Calculated properties

According to hybrid DFT (HSE06), C7H5CuN4S in No. 14 has a computed band gap of 2.5 eV.

At the DFT (r2SCAN) level, α-BeH2 in No. 72 shows a highest polar longitudinal frequency of 2085 cm-1.

According to DFT (r2SCAN), Y6CO2N3 in No. 12 has a mean Bader charge (Y) of 1.90 e, a mean Bader charge (C) of -2.31 e, a mean Bader charge (O) of -1.54 e and a mean Bader charge (N) of -2.00 e.

At the r2SCAN + spin-orbit coupling level, HfTi2Ni3PdAs4 in No. 6 (remark: The undoped crystal's own electrons and holes change the coefficient by 10 μV/K or more up to 10²⁰ per cm³ at 300 K, up to 10²¹ at 600 K and up to 10²¹ at 900 K, and the second set's often at heavier doping and lower temperature too. Those values, of which some even have their sign reversed, hang on the overlap, and on giving electrons and holes the same relaxation time. r2SCAN can close a real gap. HSE06 gives these bands no gap) shows a undoped conductivity over relaxation time (300 K) of 14 ×10¹⁸ per Ω m s, a undoped conductivity over relaxation time (600 K) of 19 ×10¹⁸ per Ω m s and a undoped conductivity over relaxation time (900 K) of 23 ×10¹⁸ per Ω m s.

At the DFT (r2SCAN) level, SrAu4Zn2 in No. 139 shows an absorption of a small sphere in water (400 to 700 nm) of 19 μm²/μm³ and an absorption of a small sphere in water (700 to 1350 nm) of 4.7 μm²/μm³.

At the MACE-MPA-0+D3(BJ) (machine-learned potential) level, InGa3Al4Sb8 in R3m shows a shear modulus (Hill average) of 23.99 GPa, a Young's modulus (Hill average) of 62.93 GPa, an elastic constant C11 of 94.27 GPa, an elastic constant C12 of 39.12 GPa, an elastic constant C13 of 32.86 GPa and an elastic constant C33 of 102.9 GPa.

According to DFT (r2SCAN), Y4Pd3Au in Pmm2 has a unscreened plasma energy of free electrons of 4.17 eV, a least unscreened plasma energy over polarisations of 3.10 eV, a lowest plasmon of 11.83 eV, a plasmonic quality −ε1/ε2 at 633 nm of 0.26, a sunlight absorbed by an opaque piece of 41 % and a daylight through a 10 nm film of 34 %.

According to DFT (r2SCAN), a random alloy of BaMo0.25W0.75O4 in No. 88 has a mean nearest neighbour distances (Mo–O) of 1.77 Å and a mean nearest neighbour distances (W–O) of 1.78 Å.